Computed values

* Na2CS3 (sodium thiocarbonate) [#15]: r²SCAN shifted to the HSE06 gap refractive index at long wavelengths 2.00, electronic permittivity 4.01, refractive index at 589 nm 2.12, birefringence at long wavelengths 0.395, birefringence at 589 nm 0.501, onset of direct absorption at 1 per μm 2.82 eV
* BrHgLiS [#51]: r²SCAN+rVV10 shifted to the HSE06 gap refractive index at long wavelengths 2.07, electronic permittivity 4.28, refractive index at 589 nm 2.14, birefringence at long wavelengths 0.235, birefringence at 589 nm 0.266, Abbe number 20
* Ba2Br2CN2 [#12]: r²SCAN+rVV10 shifted to the HSE06 gap refractive index at long wavelengths 1.82, electronic permittivity 3.32, refractive index at 589 nm 1.86, birefringence at long wavelengths 0.220, birefringence at 589 nm 0.243, Abbe number 33
* Al2P4Sr3 [#58]: r²SCAN+rVV10 shifted to the HSE06 gap refractive index at long wavelengths 2.71, electronic permittivity 7.35, refractive index at 589 nm 3.03, birefringence at long wavelengths 0.057, birefringence at 589 nm 0.008, onset of direct absorption at 1 per μm 1.86 eV